According to r²SCAN, α-ZnP2 (P43212) has a constant-volume heat capacity (Cv, 50 K) of 12.6 J/(mol K), a constant-volume heat capacity (Cv, 100 K) of 31.5 J/(mol K), a constant-volume heat capacity (Cv, 200 K) of 54.6 J/(mol K), a constant-volume heat capacity (Cv, 298 K) of 63.9 J/(mol K), a constant-volume heat capacity (Cv, 600 K) of 71.7 J/(mol K) and a constant-volume heat capacity (Cv, 1000 K) of 73.8 J/(mol K). Experiment gives ZnP2 (phase not stated) a heat capacity of 73.2 J/(mol K) (298 K).
According to first-order quasi-harmonic phonons in HSE06 (with r2SCAN's k-mesh correction), praseodymium orthotantalate (PrTaO4) (C2/c, #15) has an average linear thermal expansion coefficient at room temperature (HSE06) of 9.8 10⁻⁶/K, a linear expansion coefficient α averaged over 300–1000 K with the HSE06 hybrid functional of 10.8 10⁻⁶/K, a HSE06-calculated mean Grüneisen constant at room temperature of 1.69, a (∂P/∂T)_V at room temperature (HSE06) of 3.97 MPa/K, a Reuss bound on the bulk modulus at room temperature calculated with the HSE06 hybrid functional of 129.8 GPa and a heat capacity at constant pressure at 300 K by HSE06 of 117.0 J/(mol K).
According to r2SCAN+U+rVV10, Ni(H2PO4)2·2H2O (P2_1/c, #14) has a constant-volume heat capacity (Cv, 50 K) of 40 J/(mol K), a constant-volume heat capacity (Cv, 100 K) of 99 J/(mol K), a constant-volume heat capacity (Cv, 200 K) of 189 J/(mol K), a constant-volume heat capacity (Cv, 298 K) of 254 J/(mol K), a constant-volume heat capacity (Cv, 600 K) of 370 J/(mol K) and a constant-volume heat capacity (Cv, 1000 K) of 435 J/(mol K).
According to r2SCAN+U, BaFe2(PO4)2 (P1, #1) has a phonon entropy at 50 K of 20 J/(mol K), a phonon entropy at 100 K of 66 J/(mol K), a phonon entropy at 200 K of 164 J/(mol K), a phonon entropy at 298 K of 244 J/(mol K), a phonon entropy at 600 K of 425 J/(mol K) and a phonon entropy at 1000 K of 578 J/(mol K).
According to PBEsol+DMFT, Fe5Ni (C2/m, #12) (remark: not the ground state) has a Sommerfeld parameter γ of 45.480 mJ/(mol K²).
According to PBEsol+DMFT, Ti4NbCo (P4/mmm, #123) (+6.75% shear deformation between [001] and [100]) has a Sommerfeld parameter γ of 20.718 mJ/(mol K²).
At the PBEsol+DMFT level, FeTi2Si2 (Immm, #71) (+3% shear deformation between [001] and [010]) shows a Sommerfeld parameter γ of 10.740 mJ/(mol K²).
According to r²SCAN, YPdAg2 (I4/mmm) has an energy above the convex hull of 13 meV/atom, a cohesive energy per atom of 3.97 eV per atom, a density of states at the Fermi energy of 0.32 per eV per atom, a band-structure Sommerfeld coefficient γ_band of 3.04 mJ/(mol K²) and a mass density of 9.05 g/cm3.
At the r²SCAN level, L12 NbZn3 shows an energy above the convex hull of 0.0 meV/atom, a cohesive energy per atom of 2.91 eV per atom, a density of states at the Fermi energy of 0.32 per eV per atom, a band-structure Sommerfeld coefficient γ_band of 3.04 mJ/(mol K²) and a mass density of 8.08 g/cm3.
According to r²SCAN, C14 Laves phase DyMg2 (P63/mmc) has an energy above the convex hull of 0.0 meV/atom, a density of states at the Fermi energy of 0.93 per eV per atom, a band-structure Sommerfeld coefficient γ_band of 6.54 mJ/(mol K²) and a mass density of 4.54 g/cm3.
At the r2SCAN+rVV10 level, amorphous Hf59Ta22Al19 oxide (remark: a learned potential made the glass) shows a phonon entropy Sph (T = 300 K) of 2.27 k_B per atom and a phonon zero-point energy of 72.7 meV/atom.
According to r²SCAN, Au4Al with 1 of 16 Au atoms replaced by Fe and 1 of 4 Al atoms by Sn has a relative volume change upon formation from the pure elements of -1.52 %, a formation enthalpy ΔHf of -0.127 eV/atom and an E(compound) − E(competing phases) of 0.051 eV/atom.
According to PBEsol+DMFT, TaRu3 (Pm-3m, #221) has a Sommerfeld parameter γ of 11.672 mJ/(mol K²).
According to r2SCAN+U, CsMn2V2O7Cl (Pma2, #28) has a phonon entropy at 50 K of 48 J/(mol K), a phonon entropy at 100 K of 121 J/(mol K), a phonon entropy at 200 K of 246 J/(mol K), a phonon entropy at 298 K of 339 J/(mol K), a phonon entropy at 600 K of 534 J/(mol K) and a phonon entropy at 1000 K of 692 J/(mol K).
At the PBEsol+DMFT level, TiAl3 (P-1) shows a Sommerfeld parameter γ of 4.432 mJ/(mol K²).
According to PBEsol+DMFT, Zr2FeCo (P4/mmm, #123) has a Sommerfeld parameter γ of 16.772 mJ/(mol K²).